compound; space group; system; theory; remark; result
O₆ScY₃; Ia-3; scandium-site vacancy, in the growth that favours it most; r2SCAN with HSE06 band edges; -; "formation energy E_f of the defect with charge +1 for a Fermi level at the top of the valence band 5.30 eV; formation energy E_f of the defect with charge 0 for a Fermi level at the top of the valence band 6.30 eV; formation energy E_f of the defect with charge -2 for a Fermi level at the top of the valence band 8.57 eV; formation energy E_f of the defect with charge -3 for a Fermi level at the top of the valence band 10.31 eV"
Cu₂ZnGeSe₄(001)/AlInN₂(010) [wurtzite (10-10)], fit 2; -; -; r2SCAN+rVV10 with HSE06 band edges; -; "valence-band offset (Cu₂ZnGeSe₄ minus AlInN₂) 0.904 eV; conduction-band offset (Cu₂ZnGeSe₄ minus AlInN₂) -0.815 eV"
C14H16N2O3S; Pc; -; r2SCAN+rVV10 shifted to the HSE06 gap; -; "computed excess of the optical onset over the energy gap 0.02 eV; direct-transition absorption onset at α = 10 × 10⁴ cm⁻¹ 3.22 eV; absorption coefficient at 589 nm from direct transitions 0.00 per μm"
AmO₃Zr; Pnma; -; HSE06; -; computed band gap 1.5 eV
BiGe₂Ti₅; I4/mcm; -; r2SCAN; -; "plasma energy ħω_p 2.31 eV; Fermi-surface rms average of vF 1.92 ×10⁵ m/s; λ × ρ0 19.1 ×10⁻¹⁶ Ω m²; ωp,min 2.29 eV; ωp,max 2.36 eV; resistivity scaling figure of merit ρλ for the best axis 18.1 ×10⁻¹⁶ Ω m²"
CuLiO; I4/mmm; fluorine on the oxygen site; r2SCAN with HSE06 band edges; -; "number of unpaired spins in charge state +1 0.00; number of unpaired spins in charge state 0 1; number of unpaired spins in charge state -1 0.00"
La₂Mn₄Sn₄Y; Immm; -; PET-OMat-S (machine-learned potential); not the ground state; volume per atom 23 Å³ per atom
In2Al5As6Sb; R3m; -; rev-vdW-DF2; -; computed band gap 0.0 eV
LaCuO2; P21/m; (100) surface; r2SCAN+U+rVV10; -; γ_surf 0.5 J/m^2
CoV; Pm-3m; -; r2SCAN; -; "highest magnetic moment on any atom 1.56 Bohr magnetons; saturation magnetisation μ_0M_s 0.95 T; unsigned degree of spin polarisation at EF 63 %; ferromagnetic stabilization energy relative to the lowest competing magnetic order 77 meV per magnetic atom"
Na2Hg3S4; Pbca; -; r2SCAN; has imaginary modes; "max. phonon frequency 362 cm⁻¹; highest long-wavelength LO phonon frequency ωLO 362 cm⁻¹"
C22H18N4O6S2; P21/c; -; LDA; -; computed Eg (direct) 1.508 eV